DFT results

Q: What does r2SCAN+rVV10 give for glassy Ge8Te27Se65 (at.%) (remark: a learned potential made the glass)?
A: The isochoric specific heat capacity from harmonic phonons at 500 K is 0.268 kJ/(kg K) and the isochoric specific heat capacity from harmonic phonons at 600 K is 0.269 kJ/(kg K).

Q: What does r2SCAN+rVV10 give for amorphous Zr50Pb25Ti25 oxide (remark: a learned potential made the glass)?
A: The isochoric specific heat capacity from harmonic phonons at 500 K is 0.450 kJ/(kg K) and the isochoric specific heat capacity from harmonic phonons at 600 K is 0.464 kJ/(kg K).

Task: estimate the r2SCAN+rVV10 result for glassy As5Te45S50 (at.%) (remark: a learned potential made the glass).
Answer: isochoric specific heat capacity from harmonic phonons at 100 K 0.220 kJ/(kg K), isochoric specific heat capacity from harmonic phonons at 150 K 0.260 kJ/(kg K), isochoric specific heat capacity from harmonic phonons at 200 K 0.281 kJ/(kg K), isochoric specific heat capacity from harmonic phonons at 250 K 0.294 kJ/(kg K), isochoric specific heat capacity from harmonic phonons at 300 K 0.302 kJ/(kg K) and isochoric specific heat capacity from harmonic phonons at 400 K 0.310 kJ/(kg K)

Q: What does r2SCAN+rVV10 give for glassy (ZrO2)0.494(La2O3)0.235(BaO)0.185(GeO2)0.086 (remark: a learned potential made the glass)?
A: The isochoric specific heat capacity from harmonic phonons at 500 K is 0.431 kJ/(kg K) and the isochoric specific heat capacity from harmonic phonons at 600 K is 0.442 kJ/(kg K).

Task: estimate the r2SCAN+rVV10 result for glassy Ge21As21S58 (at.%) (remark: a learned potential made the glass).
Answer: isochoric specific heat capacity from harmonic phonons at 100 K 0.266 kJ/(kg K), isochoric specific heat capacity from harmonic phonons at 150 K 0.349 kJ/(kg K), isochoric specific heat capacity from harmonic phonons at 200 K 0.399 kJ/(kg K), isochoric specific heat capacity from harmonic phonons at 250 K 0.430 kJ/(kg K), isochoric specific heat capacity from harmonic phonons at 300 K 0.450 kJ/(kg K) and isochoric specific heat capacity from harmonic phonons at 400 K 0.471 kJ/(kg K)

Task: estimate the r2SCAN+rVV10 result for glassy (In2O3)0.54(SiO2)0.413(Al2O3)0.048 (remark: a learned potential made the glass).
Answer: isochoric specific heat capacity from harmonic phonons at 100 K 0.183 kJ/(kg K), isochoric specific heat capacity from harmonic phonons at 150 K 0.266 kJ/(kg K), isochoric specific heat capacity from harmonic phonons at 200 K 0.331 kJ/(kg K), isochoric specific heat capacity from harmonic phonons at 250 K 0.382 kJ/(kg K), isochoric specific heat capacity from harmonic phonons at 300 K 0.420 kJ/(kg K) and isochoric specific heat capacity from harmonic phonons at 400 K 0.473 kJ/(kg K)

Task: estimate the r2SCAN result for non-crystalline Co42Fe39B10P9 (at.%) (remark: a learned potential made the glass).
Answer: isochoric specific heat capacity from harmonic phonons at 500 K 0.473 kJ/(kg K) and isochoric specific heat capacity from harmonic phonons at 600 K 0.480 kJ/(kg K)

Q: What does r2SCAN+rVV10 give for glassy 80TeO2·15Li2O·5Nb2O5 (remark: a learned potential made the glass)?
A: The isochoric specific heat capacity from harmonic phonons at 100 K is 0.199 kJ/(kg K), the isochoric specific heat capacity from harmonic phonons at 150 K is 0.282 kJ/(kg K), the isochoric specific heat capacity from harmonic phonons at 200 K is 0.344 kJ/(kg K), the isochoric specific heat capacity from harmonic phonons at 250 K is 0.390 kJ/(kg K), the isochoric specific heat capacity from harmonic phonons at 300 K is 0.424 kJ/(kg K) and the isochoric specific heat capacity from harmonic phonons at 400 K is 0.468 kJ/(kg K).

Task: estimate the r2SCAN+rVV10 result for glassy (SiO2)0.632(GeO2)0.218(Nb2O5)0.086(Ga2O3)0.063 (remark: a learned potential made the glass).
Answer: isochoric specific heat capacity from harmonic phonons at 500 K 0.743 kJ/(kg K) and isochoric specific heat capacity from harmonic phonons at 600 K 0.784 kJ/(kg K)

Q: What does r2SCAN+rVV10 give for amorphous Ge31Sb30Se34S5 (remark: a learned potential made the glass)?
A: The isochoric specific heat capacity from harmonic phonons at 500 K is 0.280 kJ/(kg K) and the isochoric specific heat capacity from harmonic phonons at 600 K is 0.282 kJ/(kg K).

Q: What does r2SCAN+rVV10 give for glassy Sb60Se40 (remark: a learned potential made the glass)?
A: The isochoric specific heat capacity from harmonic phonons at 100 K is 0.189 kJ/(kg K), the isochoric specific heat capacity from harmonic phonons at 150 K is 0.213 kJ/(kg K), the isochoric specific heat capacity from harmonic phonons at 200 K is 0.224 kJ/(kg K), the isochoric specific heat capacity from harmonic phonons at 250 K is 0.229 kJ/(kg K), the isochoric specific heat capacity from harmonic phonons at 300 K is 0.231 kJ/(kg K) and the isochoric specific heat capacity from harmonic phonons at 400 K is 0.234 kJ/(kg K).

Task: estimate the r2SCAN+rVV10 result for glassy (La2O3)0.442(Nb2O5)0.327(BaO)0.23 (remark: a learned potential made the glass).
Answer: isochoric specific heat capacity from harmonic phonons at 100 K 0.183 kJ/(kg K), isochoric specific heat capacity from harmonic phonons at 150 K 0.256 kJ/(kg K), isochoric specific heat capacity from harmonic phonons at 200 K 0.309 kJ/(kg K), isochoric specific heat capacity from harmonic phonons at 250 K 0.346 kJ/(kg K), isochoric specific heat capacity from harmonic phonons at 300 K 0.372 kJ/(kg K) and isochoric specific heat capacity from harmonic phonons at 400 K 0.406 kJ/(kg K)

Q: What does r2SCAN+rVV10 give for glassy Si58N15O10H17 (at.%, 2.235 g/cm3) (remark: a learned potential made the glass)?
A: The isochoric specific heat capacity from harmonic phonons at 500 K is 0.983 kJ/(kg K) and the isochoric specific heat capacity from harmonic phonons at 600 K is 1.04 kJ/(kg K).

Task: estimate the r2SCAN+rVV10 result for glassy Si58N29C8H5 (2.353 g/cm3) (remark: a learned potential made the glass).
Answer: isochoric specific heat capacity from harmonic phonons at 500 K 0.953 kJ/(kg K) and isochoric specific heat capacity from harmonic phonons at 600 K 1.01 kJ/(kg K)

Task: estimate the r2SCAN+rVV10 result for glassy Hf0.62Y0.38O0.89N0.62 (remark: a learned potential made the glass).
Answer: isochoric specific heat capacity from harmonic phonons at 100 K 0.129 kJ/(kg K), isochoric specific heat capacity from harmonic phonons at 150 K 0.188 kJ/(kg K), isochoric specific heat capacity from harmonic phonons at 200 K 0.232 kJ/(kg K), isochoric specific heat capacity from harmonic phonons at 250 K 0.265 kJ/(kg K), isochoric specific heat capacity from harmonic phonons at 300 K 0.289 kJ/(kg K) and isochoric specific heat capacity from harmonic phonons at 400 K 0.319 kJ/(kg K)

Q: What does r2SCAN+rVV10 give for glassy Si0.92B0.08O0.11N1.24 (remark: a learned potential made the glass)?
A: The isochoric specific heat capacity from harmonic phonons at 100 K is 0.157 kJ/(kg K), the isochoric specific heat capacity from harmonic phonons at 150 K is 0.307 kJ/(kg K), the isochoric specific heat capacity from harmonic phonons at 200 K is 0.451 kJ/(kg K), the isochoric specific heat capacity from harmonic phonons at 250 K is 0.579 kJ/(kg K), the isochoric specific heat capacity from harmonic phonons at 300 K is 0.690 kJ/(kg K) and the isochoric specific heat capacity from harmonic phonons at 400 K is 0.857 kJ/(kg K).

Q: What does r2SCAN+rVV10 give for glassy (ZrO2)0.712(Al2O3)0.227(TiO2)0.061 (remark: a learned potential made the glass)?
A: The isochoric specific heat capacity from harmonic phonons at 100 K is 0.187 kJ/(kg K), the isochoric specific heat capacity from harmonic phonons at 150 K is 0.306 kJ/(kg K), the isochoric specific heat capacity from harmonic phonons at 200 K is 0.404 kJ/(kg K), the isochoric specific heat capacity from harmonic phonons at 250 K is 0.479 kJ/(kg K), the isochoric specific heat capacity from harmonic phonons at 300 K is 0.534 kJ/(kg K) and the isochoric specific heat capacity from harmonic phonons at 400 K is 0.607 kJ/(kg K).

Task: estimate the r2SCAN+rVV10 result for glassy (Ta2O5)0.242(TiO2)0.41(ZrO2)0.348 (remark: a learned potential made the glass).
Answer: isochoric specific heat capacity from harmonic phonons at 100 K 0.158 kJ/(kg K), isochoric specific heat capacity from harmonic phonons at 150 K 0.243 kJ/(kg K), isochoric specific heat capacity from harmonic phonons at 200 K 0.311 kJ/(kg K), isochoric specific heat capacity from harmonic phonons at 250 K 0.362 kJ/(kg K), isochoric specific heat capacity from harmonic phonons at 300 K 0.400 kJ/(kg K) and isochoric specific heat capacity from harmonic phonons at 400 K 0.449 kJ/(kg K)

Task: estimate the r2SCAN+rVV10 result for amorphous Ge43Si17Se40 (remark: a learned potential made the glass).
Answer: isochoric specific heat capacity from harmonic phonons at 500 K 0.357 kJ/(kg K) and isochoric specific heat capacity from harmonic phonons at 600 K 0.361 kJ/(kg K)